Calculated properties

## Sc6Ni5Pt (space group Cmmm, No. 65)
DFT (r2SCAN) results
imaginary part of the interband dielectric function at 0.5 eV: 16
imaginary part of the interband dielectric function at 0.75 eV: 17
imaginary part of the interband dielectric function at 1 eV: 14
imaginary part of the interband dielectric function at 1.25 eV: 8.0
imaginary part of the interband dielectric function at 1.5 eV: 7.3
imaginary part of the interband dielectric function at 2 eV: 6.4

## Fe2Ni9Al (space group P4/mmm, No. 123)
DFT (r2SCAN) results
imaginary part of the interband dielectric function at 3 eV: 14
imaginary part of the interband dielectric function at 5 eV: 5.4

## Zr6MoZn (space group I4/mmm, No. 139)
DFT (r2SCAN) results
imaginary part of the interband dielectric function at 3 eV: 20
imaginary part of the interband dielectric function at 5 eV: 8.2

## Li4Tl3Pb (space group I4/mmm, No. 139)
DFT (r2SCAN) results
imaginary part of the interband dielectric function at 0.5 eV: 196
imaginary part of the interband dielectric function at 0.75 eV: 90
imaginary part of the interband dielectric function at 1 eV: 34
imaginary part of the interband dielectric function at 1.25 eV: 17
imaginary part of the interband dielectric function at 1.5 eV: 8.8
imaginary part of the interband dielectric function at 2 eV: 3.5

## Sc3Pt2Zn9 (space group Immm)
DFT (r2SCAN) results
imaginary part of the interband dielectric function at 3 eV: 9.4
imaginary part of the interband dielectric function at 5 eV: 9.4

## Ca2AgZn5 (space group Cmcm)
DFT (r2SCAN) results
imaginary part of the interband dielectric function at 0.5 eV: 107
imaginary part of the interband dielectric function at 0.75 eV: 76
imaginary part of the interband dielectric function at 1 eV: 50
imaginary part of the interband dielectric function at 1.25 eV: 33
imaginary part of the interband dielectric function at 1.5 eV: 24
imaginary part of the interband dielectric function at 2 eV: 13

## hcp gold
DFT (r2SCAN) results
imaginary part of the interband dielectric function at 0.5 eV: 0.05
imaginary part of the interband dielectric function at 0.75 eV: 0.08
imaginary part of the interband dielectric function at 1 eV: 0.19
imaginary part of the interband dielectric function at 1.25 eV: 0.62
imaginary part of the interband dielectric function at 1.5 eV: 0.93
imaginary part of the interband dielectric function at 2 eV: 2.5

## Ta4BTe5 (space group C2/m, No. 12)
DFT (r2SCAN) results
imaginary part of the interband dielectric function at 0.5 eV: 21
imaginary part of the interband dielectric function at 0.75 eV: 18
imaginary part of the interband dielectric function at 1 eV: 15
imaginary part of the interband dielectric function at 1.25 eV: 17
imaginary part of the interband dielectric function at 1.5 eV: 16
imaginary part of the interband dielectric function at 2 eV: 13

## Mg2NiGa2 (space group C2/m, No. 12)
DFT (r2SCAN) results
imaginary part of the interband dielectric function at 0.5 eV: 67
imaginary part of the interband dielectric function at 0.75 eV: 39
imaginary part of the interband dielectric function at 1 eV: 34
imaginary part of the interband dielectric function at 1.25 eV: 25
imaginary part of the interband dielectric function at 1.5 eV: 20
imaginary part of the interband dielectric function at 2 eV: 15